With GW (G0W0@r2SCAN), we obtain for beta-BeO a calculated bandgap energy of 10.75 eV. As measured, BeO (P63mc) has a band gap of 10.6 eV. With DFT (r2SCAN), we obtain for YbPdAs (P-62m) an Yb 5d partial density of states at the Fermi level per eV per Yb atom of 0.28, an Yb 4f partial density of states at the Fermi level per eV per Yb atom of 4.12, a Pd 4d partial density of states at the Fermi level per eV per Pd atom of 0.51, an As 4s partial density of states at the Fermi level per eV per As atom of 0.022 and an As 4p partial density of states at the Fermi level per eV per As atom of 0.46. With hybrid DFT (HSE06), we obtain for NaMo6Cl13(001) (P-1, triclinic) (Cl termination above Cl and Cl, from the bulk band edges) a surface electron affinity of 3.04 eV. Calculations on Zr5C4(0001) (R-3m, rhombohedral) with DFT (r2SCAN) (remark: on (0001), with the saddle 0.09 eV below the gas) yield a dissociative adsorption barrier of gas-phase H2 (r2SCAN) of 0 eV. With r2SCAN+rVV10, we obtain for Ga2AlTe3 (C2/m, monoclinic) an exfoliation energy normalised by in-plane area of 14.5 meV Å⁻², an exfoliation energy per atom of 59 meV per atom, an ionization potential of the 2D sheet of 5.16 eV and an electron affinity (EA) of a single layer of 3.47 eV. With hybrid DFT (HSE06), we obtain for RbCuSi2 (P42/mmc, tetragonal) a ΔEf of 0.56 eV atom⁻¹. With r2SCAN+U, we obtain for MnGaIrO6 (C2/c) (at 300 K) a frequency at which the normalised accumulated lattice thermal conductivity for 100 nm crystallites reaches 50% of 89 cm-1 and a frequency at which the normalised accumulated lattice thermal conductivity for 100 nm crystallites reaches 90% of 240 cm-1. Calculations on Y2Sc3Ge4 (Pnma, orthorhombic) with DFT (r2SCAN) yield a N(EF) of 0.47 per eV per atom. Calculations on LiAlS2 (I-42d, tetragonal) with B3LYP yield a cell volume per atom of 20.3 Å3/atom. With DFT (r2SCAN), we obtain for Hf2ZrN4(100) (Fd-3m, cubic) (remark: may be polar) a specific surface energy of 2.31 J/m2. Calculations on Zr2Ni2Ge (P4/mbm, tetragonal) with DFT (r2SCAN) yield a ρ × λ (worst axis) of 29.1 ×10⁻¹⁶ Ω m². Calculations on YAgCr2O8 (I-4) with DFT (r2SCAN) yield an elastic stiffness constant C16 of 11.3 GPa. Calculations on interstitial Ti (Ti(i)) in In2TiO5 (Pnma, orthorhombic) with r2SCAN with HSE06 band edges (remark: further charges may be stable) yield an emission FWHM at 300 K for hole capture in charge state +3 of 0.64 eV. With hybrid DFT (HSE06), we obtain for Li2TiO3 (Cmmm, orthorhombic) (lattice parameters set to Li2ZrO3 values) a nearest-neighbor distance averaged over all atoms of 2.062 Å and an average distance from the Ti site to its 6 nearest neighbors of 2.051 Å. Calculations on Sc5ZrIr4 (P4/mmm, tetragonal) with DFT (r2SCAN) yield a reflectance (λ = 450 nm) of 41 %, a reflectance (λ = 550 nm) of 54 %, a reflectance (λ = 633 nm) of 60 % and a reflectance (λ = 650 nm) of 61 %. With DFT (r2SCAN), we obtain for SrCaHf2O6 (Pmc21, orthorhombic) a ΔE_hull of 10 meV per atom, a cohesive energy of 7.01 eV atom⁻¹, a theoretical density of 7.31 g cm⁻³ and an energy of formation including the spin-orbit interaction of -3.640 eV atom⁻¹. With DFT (r2SCAN), we obtain for Cu3Au-type Pd3Sn an absorption cross section per particle volume (C_abs/V) for a small sphere immersed in water, 400 to 700 nm of 13 μm²/μm³ and an absorption cross section per particle volume (C_abs/V) for a small sphere immersed in water, 700 to 1350 nm of 2.4 μm²/μm³. Calculations on Na4Pa3NbN8 (R-3m, rhombohedral) with DFT (r2SCAN) yield a ΔE_hull of 41 meV per atom, a cohesive energy of 5.55 eV atom⁻¹, a theoretical density of 7.03 g cm⁻³ and an energy of formation including the spin-orbit interaction of -1.304 eV atom⁻¹. With DFT (r2SCAN), we obtain for K2H2P2O6·H2O (P21/c, monoclinic) an effective mass of holes normal to the (100) plane of 4.9 mₑ, an effective mass of holes in the b direction of 7.6 mₑ and a c-axis hole mass mh,c of 48 mₑ. Calculations on Mg2NbPt3 (P4/mmm, tetragonal) with DFT (r2SCAN) yield a mean Bader charge on magnesium atoms of 1.61 e, a mean Bader charge on niobium atoms of 1.24 e and a mean Bader charge on platinum atoms of -1.49 e. With r2SCAN+rVV10, we obtain for Tl3CeY3Se8 (R-3m) an Y 4d electron count per atom (filled states) of 1.8, a Se 4p electron count per atom (filled states) of 4.6 and a centroid of the occupied Se 4p PDOS (E_VBM = 0) of -2.31 eV. Calculations on CaGeSiO5 (C2/c, monoclinic) with DFT (r2SCAN) yield a bulk modulus divided by modulus of rigidity of 2.29, a longitudinal sound velocity vL of 7.65 km/s, a transverse sound velocity of 4.02 km/s, a mean sound velocity vm of 4.49 km/s, a θ_Debye of 605 K and a κ_min of 1.8 W/(m K). With DFT (r2SCAN), we obtain for CsMgVO4 (P21/m, monoclinic) a mean Bader charge on cesium atoms of 0.90 e, a mean Bader charge on magnesium atoms of 1.76 e, a mean Bader charge on vanadium atoms of 2.25 e and a mean Bader charge on oxygen atoms of -1.23 e. With r2SCAN+rVV10, we obtain for Rb2AgSb (Cmcm) an Ag–Sb nearest-neighbor distance of 2.69 Å and a minimum Rb–Rb interatomic distance of 3.70 Å.